r²SCAN, quasi-harmonic to first order, at constant pressure, with the electrons' part, if any predicts that TiZn$_{3}$Ga$_{3}$ [R$\bar{3}$m, No. 166] has a constant-pressure heat capacity C$_{p}$ at room temperature computed with the r2SCAN functional of 170.8 J/(mol K). r²SCAN+rVV10 predicts that amorphous Si83B17 oxynitride with 60% N (remark: a learned potential made the glass; the cells have voids) has a vibrational contribution to the entropy at room temperature of 1.29 k_B per atom and an E$_{ZPE}$ of 114 meV/atom. r²SCAN+rVV10 gives Si$_{17.6}$Al$_{9.5}$P$_{6.8}$O$_{66.2}$ glass (remark: a learned potential made the glass) a vibrational contribution to the entropy at room temperature of 1.73 k_B per atom and an E$_{ZPE}$ of 103 meV/atom. PBEsol+DMFT gives titanium disilicide (TiSi$_{2}$) [P2$_{1}$/m, No. 11] (remark: doubtful: the k-mesh, or the interpolation on it, may be too coarse) a linear specific heat coefficient γ of 1.797 mJ/(mol K²). When TiSi2 (face-centred orthorhombic, Fddd) is measured, the Sommerfeld coefficient is 3.36 mJ/(mol K²) (single crystal, low-temperature heat capacity). DFT-r2SCAN gives Sc2RuZn2 [I4/mmm] an E above hull of 44 meV/atom, an energy of cohesion of 3.92 eV/atom, a density of states at the Fermi level of 0.28 per eV per atom, an unrenormalised electronic heat capacity coefficient of 3.35 mJ/(mol K²) and a ρ$_{calc}$ of 6.30 g/cm³. PBEsol+DMFT gives iron monostannide (FeSn) [P6/mmm, No. 191] (using the FeGe cell parameters) a linear specific heat coefficient γ of 29.98 mJ/(mol K²). PBEsol+DMFT predicts that ordered MnGaAl$_{0.25}$In$_{0.75}$ [Imm2, No. 44] (remark: not the ground state) has a linear specific heat coefficient γ of 40.71 mJ/(mol K²). DFT-r2SCAN predicts that Sc$_{4}$In$_{2}$O [I4/mmm, No. 139] has an E above hull of 54 meV/atom, an energy of cohesion of 4.65 eV/atom, a density of states at the Fermi level of 0.19 per eV per atom, an unrenormalised electronic heat capacity coefficient of 3.15 mJ/(mol K²) and a ρ$_{calc}$ of 4.93 g/cm³. PBEsol+DMFT predicts that W$_{2}$Ti [Cmcm, No. 63] (using the W$_{2}$Mo cell parameters) has a linear specific heat coefficient γ of 6.456 mJ/(mol K²). DFT-r2SCAN gives Y$_{2}$PdO$_{4}$ [Pbca, No. 61] a C$_{V}$,m at 50 K of 21.0 J/(mol K), a C$_{V}$,m at 100 K of 58.8 J/(mol K), a C$_{V}$,m at 200 K of 112.7 J/(mol K), a C$_{V}$,m at 298 K of 139.3 J/(mol K), a C$_{V}$,m at 600 K of 164.5 J/(mol K) and a C$_{V}$,m at 1000 K of 170.8 J/(mol K). r²SCAN+rVV10 predicts that germanium-arsenic-antimony-tellurium glass (30 at.% Ge, 12 at.% As, 13 at.% Sb and 45 at.% Te) (remark: a learned potential made the glass) has a vibrational contribution to the entropy at room temperature of 5.46 k_B per atom and an E$_{ZPE}$ of 21.4 meV/atom. PBEsol+DMFT gives B2 cobalt monoaluminide (CoAl) a linear specific heat coefficient γ of 2.100 mJ/(mol K²). DFT-r2SCAN predicts that ZrFePH [P4/nmm, No. 129] has an E above hull of 90 meV/atom, an energy of cohesion of 4.80 eV/atom, a density of states at the Fermi level of 0.34 per eV per atom, an unrenormalised electronic heat capacity coefficient of 3.20 mJ/(mol K²) and a ρ$_{calc}$ of 6.62 g/cm³. r²SCAN+rVV10 predicts that Ca$_{2}$ZnSb$_{2}$ [Ibam, No. 72] has a phonon entropy at 50 K of 26.5 J/(mol K), a phonon entropy at 100 K of 77.0 J/(mol K), a phonon entropy at 200 K of 150.5 J/(mol K), a phonon entropy at 298 K of 197.5 J/(mol K), a phonon entropy at 600 K of 283.0 J/(mol K) and a phonon entropy at 1000 K of 346.5 J/(mol K). DFT-r2SCAN predicts that trinickel boride (Ni$_{3}$B) [Cmcm, No. 63] has a phonon entropy at 50 K of 4.8 J/(mol K), a phonon entropy at 100 K of 22.4 J/(mol K), a phonon entropy at 200 K of 62.0 J/(mol K), a phonon entropy at 298 K of 93.2 J/(mol K), a phonon entropy at 600 K of 156.4 J/(mol K) and a phonon entropy at 1000 K of 206.0 J/(mol K). Measurements on Ni3B (orthorhombic, Pnma) find a standard entropy of 87.9 J/(mol K) (298 K). DFT-r2SCAN gives KBi(NH$_{3}$) [Cm, No. 8] an E above hull of 12 meV/atom, an energy of cohesion of 2.87 eV/atom, a density of states at the Fermi level of 0.13 per eV per atom, an unrenormalised electronic heat capacity coefficient of 1.86 mJ/(mol K²), a ρ$_{calc}$ of 3.99 g/cm³ and a formation energy per atom including spin-orbit coupling of -0.385 eV/atom. PBEsol+DMFT predicts that MnNiZn$_{6}$ [I4/mmm, No. 139] (at 12 GPa) has a linear specific heat coefficient γ of 10.304 mJ/(mol K²). DFT-r2SCAN gives ScPuSe$_{2}$ [R$\bar{3}$m, No. 166] an E above hull of 2 meV/atom, an energy of cohesion of 4.97 eV/atom, a density of states at the Fermi level of 0.93 per eV per atom, an unrenormalised electronic heat capacity coefficient of 8.76 mJ/(mol K²), a ρ$_{calc}$ of 8.12 g/cm³ and a formation energy per atom including spin-orbit coupling of -1.848 eV/atom. DFT-r2SCAN predicts that La2YAl3 [Cmmm] has an E above hull of 73 meV/atom, an energy of cohesion of 4.19 eV/atom, a density of states at the Fermi level of 0.33 per eV per atom, an unrenormalised electronic heat capacity coefficient of 4.68 mJ/(mol K²) and a ρ$_{calc}$ of 4.72 g/cm³. DFT-r2SCAN gives non-crystalline cobalt-silicon-boron (66 at.% Co, 20 at.% Si and 14 at.% B) (remark: a learned potential made the glass) a vibrational contribution to the entropy at room temperature of 2.86 k_B per atom and an E$_{ZPE}$ of 50.7 meV/atom. DFT-r2SCAN gives Ti$_{3}$Nb$_{2}$B$_{6}$ [Cmmm, No. 65] an E above hull of 0.0 meV/atom, an energy of cohesion of 6.77 eV/atom, a density of states at the Fermi level of 0.30 per eV per atom, an unrenormalised electronic heat capacity coefficient of 7.8 mJ/(mol K²) and a ρ$_{calc}$ of 5.77 g/cm³. PBEsol+DMFT predicts that RhCuAl$_{3}$ [I4mm, No. 107] has a linear specific heat coefficient γ of 3.930 mJ/(mol K²). r²SCAN+U+rVV10 gives CdI2-type cobaltous bromide (CoBr2) a phonon entropy at 50 K of 15.9 J/(mol K), a phonon entropy at 100 K of 45.6 J/(mol K), a phonon entropy at 200 K of 89.4 J/(mol K), a phonon entropy at 298 K of 117.9 J/(mol K), a phonon entropy at 600 K of 168.9 J/(mol K) and a phonon entropy at 1000 K of 207.0 J/(mol K). In the lab, it shows a standard entropy of 135.6 J/(mol K) (298 K). PBEsol+DMFT gives ordered TiAuAl$_{0.5}$In$_{0.5}$ [Amm2, No. 38] a linear specific heat coefficient γ of 9.015 mJ/(mol K²). DFT-r2SCAN predicts that NbW$_{3}$Fe$_{8}$ [P3m1, No. 156] has an E above hull of 113 meV/atom, an energy of cohesion of 5.55 eV/atom, a density of states at the Fermi level of 0.56 per eV per atom, an unrenormalised electronic heat capacity coefficient of 16.0 mJ/(mol K²), a ρ$_{calc}$ of 11.5 g/cm³ and a formation energy per atom including spin-orbit coupling of 0.098 eV/atom. DFT-r2SCAN gives ordered W$_{0.5}$Mo$_{0.5}$ [Fd$\bar{3}$m, No. 227] a C$_{V}$,m at 50 K of 4.7 J/(mol K), a C$_{V}$,m at 100 K of 14.6 J/(mol K), a C$_{V}$,m at 200 K of 21.5 J/(mol K), a C$_{V}$,m at 298 K of 23.3 J/(mol K), a C$_{V}$,m at 600 K of 24.5 J/(mol K) and a C$_{V}$,m at 1000 K of 24.8 J/(mol K). DFT-r2SCAN gives lanthanum dicyanamide (LaC$_{6}$N$_{9}$) [Cmcm, No. 63] a C$_{V}$,m at 50 K of 64 J/(mol K), a C$_{V}$,m at 100 K of 136 J/(mol K), a C$_{V}$,m at 200 K of 210 J/(mol K), a C$_{V}$,m at 298 K of 251 J/(mol K), a C$_{V}$,m at 600 K of 315 J/(mol K) and a C$_{V}$,m at 1000 K of 354 J/(mol K). r²SCAN+rVV10 predicts that CaSnS$_{2}$F [P4/nmm, No. 129] has a phonon entropy at 50 K of 12.5 J/(mol K), a phonon entropy at 100 K of 44.5 J/(mol K), a phonon entropy at 200 K of 105.0 J/(mol K), a phonon entropy at 298 K of 148.5 J/(mol K), a phonon entropy at 600 K of 231.5 J/(mol K) and a phonon entropy at 1000 K of 294.5 J/(mol K). r²SCAN+rVV10, harmonic gives NaBaP [P-62m] (element: Ba) a r2SCAN first phonon gap ω$_{top}$/ω$_{bottom}$ (no gap = 1) of 1.13, a zero-point energy (r2SCAN) of 26.2 meV/atom, a r2SCAN vibrational entropy at 298 K of 112.8 J/(mol K), a mean vibration frequency of barium atoms with the r²SCAN meta-GGA of 82 cm-1, a mean force constant of Ba (r2SCAN) of 63 N/m and an RMS displacement of Ba along one axis at 0 K (r2SCAN) of 0.0414 angstrom. DFT-r2SCAN gives SrPtAs [P63/mmc] a phonon entropy at 50 K of 23.1 J/(mol K), a phonon entropy at 100 K of 57.0 J/(mol K), a phonon entropy at 200 K of 102.3 J/(mol K), a phonon entropy at 298 K of 130.8 J/(mol K), a phonon entropy at 600 K of 182.4 J/(mol K) and a phonon entropy at 1000 K of 220.5 J/(mol K). DFT-r2SCAN gives Mn$_{5}$Fe [Cmmm, No. 65] an E above hull of 35 meV/atom, an energy of cohesion of 3.43 eV/atom, a density of states at the Fermi level of 0.50 per eV per atom, an unrenormalised electronic heat capacity coefficient of 7.14 mJ/(mol K²) and a ρ$_{calc}$ of 6.77 g/cm³. DFT-r2SCAN predicts that Y$_{3}$MnRh$_{8}$ [R3m, No. 160] has an E above hull of 37 meV/atom, an energy of cohesion of 5.55 eV/atom, a density of states at the Fermi level of 0.57 per eV per atom, an unrenormalised electronic heat capacity coefficient of 16.0 mJ/(mol K²) and a ρ$_{calc}$ of 9.28 g/cm³.